{"compound": "Cd3HgS4", "space_group": "P-43m, cubic", "system": "S-site vacancy", "method": "HSE06", "(2+/0) defect level above the top of the valence band [eV]": 1.17, "(2+/0) defect level below the bottom of the conduction band [eV]": 0.50}
{"compound": "AlAgGe2O6", "space_group": "C2/c, monoclinic", "system": "Mn at the Al position", "method": "r²SCAN with HSE06 band edges", "remark": "further charges may be stable", "(0/−) defect level above the top of the valence band [eV]": 1.97, "(0/−) defect level below the bottom of the conduction band [eV]": 1.27}
{"compound": "Hf2Ba3O7", "space_group": "I4/mmm, tetragonal", "system": "interstitial H atom", "method": "DD-RSH-CAM", "(+/−) defect level above the top of the valence band [eV]": 4.25, "(+/−) defect level below the bottom of the conduction band [eV]": 2.16}
{"compound": "NiBaO2", "space_group": "Cmcm, orthorhombic", "system": "O-site vacancy", "method": "HSE06", "(+/0) defect level above the top of the valence band [eV]": 1.23, "(+/0) defect level below the bottom of the conduction band [eV]": 1.45, "(0/−) defect level above the top of the valence band [eV]": 1.70, "(0/−) defect level below the bottom of the conduction band [eV]": 0.98}
{"compound": "Na2Ca3B5O18S2H2Cl", "space_group": "C2/c, monoclinic", "system": "Si at the B position, site (0.17, 0.01, 0.82), multiplicity 8, Wyckoff letter f", "method": "DD-RSH-CAM", "(+/−) defect level above the top of the valence band [eV]": 7.54, "(+/−) defect level below the bottom of the conduction band [eV]": 2.51}
{"compound": "MgBi2O4", "space_group": "C2/m, monoclinic", "system": "Sn at the Bi position", "method": "r²SCAN with HSE06 band edges", "(+/−) defect level above the top of the valence band [eV]": 2.05, "(+/−) defect level below the bottom of the conduction band [eV]": 1.18}
{"compound": "β-Si3N4", "system": "N-site vacancy next to O at the N position", "method": "PBE0", "remark": "the host may rearrange around O_N–v_N(-3); the host may rearrange around O_N–v_N(-4); O_N–v_N(-4) may not be converged", "(3−/4−) defect level above the top of the valence band [eV]": 5.71}
{"compound": "Zn2TeSe", "space_group": "R3m, rhombohedral", "system": "Al at the Zn position, position 3a, x/a = 0, y/b = 0, z/c = 0", "method": "HSE06", "(+/0) defect level above the top of the valence band [eV]": 1.53, "(+/0) defect level below the bottom of the conduction band [eV]": 0.02}
{"compound": "In2Sr2O5", "space_group": "C2/m, monoclinic", "system": "F at the O position, position 2a, x/a = 0, y/b = 0, z/c = 0", "method": "r²SCAN with HSE06 band edges", "(+/0) defect level above the top of the valence band [eV]": 3.01, "(+/0) defect level below the bottom of the conduction band [eV]": 0.02}
{"compound": "PdSe2O5", "space_group": "C2/c, monoclinic", "system": "Pd self-interstitial", "method": "HSE06", "remark": "further charges may be stable", "(+/0) defect level above the top of the valence band [eV]": 1.54, "(+/0) defect level below the bottom of the conduction band [eV]": 1.32}
{"compound": "Cs2GeCl6", "space_group": "Fm-3m, cubic", "system": "Ge self-interstitial", "method": "r²SCAN+rVV10 with HSE06 band edges", "remark": "further charges may be stable", "(4+/2+) defect level above the top of the valence band [eV]": 1.83, "(4+/2+) defect level below the bottom of the conduction band [eV]": 1.64, "(2+/0) defect level above the top of the valence band [eV]": 2.59, "(2+/0) defect level below the bottom of the conduction band [eV]": 0.88}
{"compound": "UO3", "space_group": "Pm-3m", "system": "W on U's site", "method": "r²SCAN with HSE06 band edges", "remark": "The perfect crystal gains by a distortion that a defect or a carrier set off in another calculation, so it is probably unstable at 0 K, and these numbers are for the undistorted form", "(3+/2+) defect level above the top of the valence band [eV]": 0.95, "(3+/2+) defect level below the bottom of the conduction band [eV]": 2.29, "(2+/+) defect level above the top of the valence band [eV]": 0.96, "(2+/+) defect level below the bottom of the conduction band [eV]": 2.28, "(+/0) defect level above the top of the valence band [eV]": 1.04, "(+/0) defect level below the bottom of the conduction band [eV]": 2.20}